DFT results

According to r2SCAN+D4, Al2PSb [P3m1] has a unit cell volume (4 atoms) of 97.90 Å³ and a volume per atom of 24.47 Å³. At the r2SCAN+U level, CeKP4O12 [P21/c] shows a volume of the conventional unit cell (Z = 4) of 1007 Å³. According to DFT-PBE, Ir2Ta3YB4 [Pmmm] has a cell volume V (Z = 1) of 129.2 Å³. According to PET-OMAD-S (machine-learned potential), Zn5S2Se3 [I-4m2] has a cell volume V of 421.1 Å³ and a number of formula units Z of 2. At the DFT-PBEsol level, Al2MoW5 [P-4m2] shows a unit cell volume (8 atoms) of 121.2 Å³. According to DFT (r2SCAN), Rh3Mn4Te4 [P-43m] has a unit cell volume (Z = 1) of 224.7 Å³ and a volume per atom of 20.43 Å³. At the DFT-PBEsol level, BiIn2CuSe2 [I-4m2] shows a unit-cell volume (12 atoms) of 339.1 Å³. According to MS2, Pd2Ge [P4/nmm] has a volume of the conventional unit cell (Z = 2) of 91.04 Å³ and a volume per atom of 15.17 Å³.